Formula, Space group, Functional, Formation energy per atom [eV per atom]
LaN₂, C2/c, r2SCAN, -1.05
Sc₃In₂YN₆, P2/m, r2SCAN, -1.37